Computed values

compound & space group & case & theory & remark & result \\
\hline
Ru$_5$PtGa$_6$ & Immm & - & r²SCAN & - & formation energy -0.42 eV per atom \\
Li$_7$CdMn$_6$S$_7$Br$_7$ & R3 & - & r2SCAN+U+rVV10 & - & formation energy -1.33 eV per atom \\
Zr$_2$S$_3$ & P2$_1$/m & - & r²SCAN & - & interband ε2 (3 eV) 6.3; interband ε2 (5 eV) 5.3 \\
SrPt$_2$InGe & P2$_1$/m & - & r²SCAN & - & electrons per atom (filled shells, Pt 5d) 9.1; band centre from the Fermi level (filled shells, Pt 5d) -3.47 eV; electrons per atom (filled shells, In 5s) 1.2; band centre from the Fermi level (filled shells, In 5s) -5.80 eV; electrons per atom (filled shells, In 5p) 2.2; band centre from the Fermi level (filled shells, In 5p) -3.24 eV \\
MnVF6 & P-1 & - & r2SCAN+U & - & mean Bader basin volume (Mn) 9.7 Å³; mean Bader basin volume (V) 6.5 Å³; mean Bader basin volume (F) 14.8 Å³ \\
Hf$_2$(CN$_2$)N$_2$ & P$\bar{3}$m1 & Zr$_{Hf}$, atomic chemical potentials pinned by the products of host decomposition & r2SCAN with HSE06 band edges & further charges may be stable & formation energy with Fermi level in mid gap 0.11 eV \\
CaPd$_4$AuSn$_2$ & R$\bar{3}$m & - & r²SCAN & - & unscreened plasma energy of free electrons 5.47 eV; least unscreened plasma energy over polarisations 3.72 eV; lowest plasmon 11.96 eV; plasmonic quality −ε1/ε2 at 633 nm 0.16; sunlight absorbed by an opaque piece 38 %; daylight through a 10 nm film 40 % \\
Sc6SbSe2S3 & C2/m & - & r²SCAN & - & formation energy -1.83 eV per atom \\